Simulation summary

* Heusler CrRu2Ge (100) surface, terminated by 2 Ru, with CrGe beneath, from the bulk band edges: HSE06 hybrid DFT surface ionisation energy 3.32 eV
* PdK2S8O26 (space group P-1, No. 2): r2SCAN meta-GGA K 3p orbital occupancy per atom 6.0, centroid of the occupied K 3p PDOS (E_VBM = 0) -11.31 eV, Pd 4d orbital occupancy per atom 8.6, centroid of the occupied Pd 4d PDOS (E_VBM = 0) -1.15 eV, S 3p orbital occupancy per atom 1.3, centroid of the occupied S 3p PDOS (E_VBM = 0) -7.17 eV
* ordered Zn0.5Cd0.5S (space group P4/mmm, No. 123): DFT (PBEsol) volume per atom 18.0 Å³/atom
* ScMnSi2 (space group Pbam): r2SCAN meta-GGA ΔHf -0.59 eV/atom
* Cu6TaVTe8 (space group P-4m2): DFT (PBEsol) ΔHf -0.22 eV/atom
* ScRbO2 (space group R-3m, No. 166), at 600 K: r2SCAN meta-GGA frequency at which the normalised accumulated lattice thermal conductivity reaches 50% 91 1/cm, frequency at which the normalised accumulated lattice thermal conductivity reaches 90% 298 1/cm
* RuPdSbTe3 (100) surface (space group P2_1, No. 4): r2SCAN+rVV10 surface formation energy 0.80 J/m²
* Ca3P2O8 (space group R-3m, No. 166), Na substituting for Ca, site 6c at 0 0 0.2: r2SCAN with HSE06 band edges (remark: further charges may be stable) unpaired-electron count n_unp at a net charge of 0 1, unpaired-electron count n_unp at a net charge of -1 0.00
* Pt2RbS3 (space group R-3m, No. 166), O substituting for S, in the growth that favours it most: r2SCAN with HSE06 band edges formation energy at the VBM for charge state +1 1.77 eV, formation energy at the VBM for charge state 0 1.60 eV, formation energy at the VBM for charge state -1 3.74 eV, formation energy at the VBM for charge state -2 6.07 eV
* AgSeCl4 (space group C2/c, No. 15): r2SCAN+rVV10 shifted to the HSE06 gap absorption threshold for vertical transitions at α = 10 μm⁻¹ 1.28 eV, limiting efficiency of a 0.5-micrometre-thick solar cell based on the direct absorption spectrum 22.8 %
* B1 AlN: rVV10 electron effective mass m* 0.39 mₑ
* Ag2MnCr2S6 (space group C2/m), at 600 K: r2SCAN meta-GGA cubic anharmonic force as a percentage of the harmonic force at classical thermal displacements 24, percent of heat-carrying phonon scattering due to four-phonon processes 23, off-diagonal contribution to lattice thermal conductivity in percent 10